DFT results

Formula	Symmetry	Case	measured	Method	Remark	Result
KNa5Br6	C2/m	-	-	r2SCAN+rVV10 shifted to the HSE06 gap	-	direct absorption onset at α = 1 μm⁻¹ 5.46 eV; calculated absorption onset relative to the band gap 0.03 eV; direct absorption onset at α = 10 μm⁻¹ 6.20 eV; direct-transition absorption coefficient α(589 nm) 0.00 per μm; ideal solar conversion efficiency of a 0.5 micron thick PV cell without phonon-assisted absorption 0.0 %
CrRh6Al	P4/mmm, no. 123	-	-	DFT (r2SCAN)	-	mean atomic volume 13.6 Å³/atom
PuICl6	C2/m, no. 12	-	-	r2SCAN+rVV10	-	EFG V_zz (I) 185 ×10²¹ V/m²; asymmetry parameter of the electric field gradient at I 0.05; I quadrupolar coupling magnitude 3072 MHz; max. NQR freq. (I) 921 MHz
Be2Si2AsP3	C2, no. 5	H_i	-	r2SCAN with HSE06 band edges	-	transition level ε(+/-) measured from the VBM 1.16 eV; transition level ε(+/-) measured down from the CBM 0.52 eV
Ag2Sn3Br8	C2/m, no. 12	-	-	r2SCAN+rVV10	-	mean atomic volume 31.8 Å³/atom
La3CuSiS7	P63, no. 173	Zr_La, under the most favorable growth conditions for the defect	-	r2SCAN with HSE06 band edges	further charges may be stable	formation energy E_f of the defect with charge +1 for a Fermi level at the top of the valence band -0.62 eV; formation energy E_f of the defect with charge 0 for a Fermi level at the top of the valence band 1.37 eV; formation energy E_f of the defect with charge -1 for a Fermi level at the top of the valence band 4.36 eV
TaVO5	Cc, no. 9	-	-	r2SCAN+U	-	crystallographic density D_x 5.17 g/cm^3; formation energy ΔE_cp relative to the most competing phases 31 meV/atom
Pd	Fm-3m, no. 225	+1.5% (111) biaxial strain, out-of-plane dimension fixed	unstrained Pd (Fm-3m): plasma energy = 6.5 eV (crystalline, Drude range up to 0.16 eV, damping 0.16 eV, optical), plasma energy = 5.5 eV, plasma energy = 6.5 eV (crystalline, Drude fit)	optB86b-vdW	-	density of states N(E) averaged over approximately E_F ± 0.2 eV 2.325 states/eV per atom; Fermi velocity averaged over the Fermi surface 2.783 10⁵ m/s; direction-averaged Drude plasma frequency 7.067 eV; Drude plasma frequency for light polarized in the basal plane 6.971 eV; Drude ħω_p (c-axis component) 7.253 eV; ρ × λ (directional average) 4.271 10⁻¹⁶ Ω m²